Y3AgZn8 [R3m]
functional: DFT-r2SCAN
conventional cell volume (hexagonal axes, Z = 3): 646.9 Å³
volume per atom: 17.97 Å³

Hf3TiSe5Te3 [P3m1]
functional: r2SCAN+D3(BJ)
unit-cell volume: 314.8 Å³
number of atoms in the cell: 12